First-principles data

r2SCAN+U predicts that monoclinic Tl3CdFe2F9 (space group C2) has an E above hull of 0.0 meV per atom, a volumetric mass density of 7.24 g/cm³ and a spin-orbit-corrected formation energy per atom of -2.263 eV per atom.